Calculated properties

When orthorhombic In₅Ru₂Mg₃ (space group Cmme) is calculated with DFT (r2SCAN), the unit cell volume (40 atoms) is 944.0 Å³.
When trigonal Cu₁₈MgSr₁₇P₁₈ (space group P-3m1) is calculated with hybrid DFT (HSE06), the unit cell volume is 1113 Å³, the number of formula units Z is 1 and the volume per atom is 20.62 Å³.
We ran DFT-PBEsol on tetragonal CuCs₂SbF₆ (space group P4/mmm) and found that its unit cell volume is 193.4 Å³, its number of atoms in the cell is 10 and its volume per atom is 19.34 Å³.
We ran MACE-MPA-0 (machine-learned potential) on TaWN2 (space group P4/mmm) and found that its volume of the conventional unit cell is 42.85 Å³, its number of atoms in the cell is 4 and its volume per atom is 10.71 Å³.